First-principles data

Crystal, Space group, Functional, Remark, Result
InAlO3, C2/m, r²SCAN, -, unit cell volume 235.6 Å³; number of atoms in the cell 20
RuNiCeGe2, P4/nmm, r²SCAN, -, unit cell volume 171.4 Å³; number of formula units Z 2
NiRh3, Fmmm, r²SCAN+rVV10, -, unit cell volume 207.0 Å³; number of formula units Z 4
WCs2OF6, Cm, HSE06, -, cell volume (20 atoms) 404.2 Å³
Zr2P2TeSe, Imm2, GGA-PBEsol, -, unit cell volume (12 atoms) 237.5 Å³
AlTi, C2/m, EAM (force field), doubtful: it relaxed to a cell whose proportions differ from the given one's by over 8%, volume of the unit cell (8 atoms) 135.3 Å³; volume per atom 16.92 Å³
Os2Na3Sb5, Pc, r²SCAN, -, cell volume V (80 atoms) 1870 Å³
Rb2HSeI, P21/m, r²SCAN, -, cell volume (Z = 2) 378.8 Å³